monoclinic HfMoO4 (C2/m) / GGA-PBEsol / unit cell volume 269.8 Å³ / number of formula units Z 4 / volume per atom 11.24 Å³